## HgLi2SiS2Se2 (Fmm2)
PBEsol results
volume of the conventional unit cell (32 atoms): 698.5 Å³

## BiSb2Te3 (P-3m1)
HSE06+D3 results
volume of the conventional unit cell (12 atoms): 370.7 Å³

## SnI4 (P-43m)
PET-OMat-S+D3(BJ) (machine-learned potential) results
volume of the conventional unit cell: 225.1 Å³
number of atoms in the cell: 5

## Ni3ZrSi2 (C2/m)
HSE06 results
volume of the conventional unit cell: 464.8 Å³
number of formula units Z: 6

## RbKGe2O3 (R-3m)
LDA results
volume of the conventional unit cell (hexagonal axes): 387.8 Å³
number of atoms in the cell: 21
volume per atom: 18.47 Å³

## InAl (Pmmn)
PET-OMat-S (machine-learned potential) results
remark: doubtful: it relaxed to a cell whose proportions differ from the given one's by over 8%
volume of the conventional unit cell: 91.71 Å³
number of formula units Z: 2

## Al3PtRhRu (Amm2)
PBEsol results
volume of the conventional unit cell: 161.0 Å³
number of atoms in the cell: 12
volume per atom: 13.41 Å³

## NaPb2IO6 (Fm-3m)
r2SCAN results
volume of the conventional unit cell (40 atoms): 544.4 Å³